First-principles data

[PET-OMat-S (machine-learned potential)] SrPb2Te3 (P-3m1): cell volume (6 atoms) = 218.8 Å³, volume per atom = 36.46 Å³
[LDA] Sc2Co2MnFeGe4 (C222) (remark: not the ground state; doubtful): unit cell volume (Z = 2) = 286.5 Å³
[r2SCAN] Hf3In4 (P4/mbm): cell volume = 325.1 Å³, number of atoms in the cell = 14, volume per atom = 23.22 Å³
[PBEsol] potassium oxide (P4_2/mnm): cell volume V = 151.4 Å³, number of atoms in the cell = 6, volume per atom = 25.23 Å³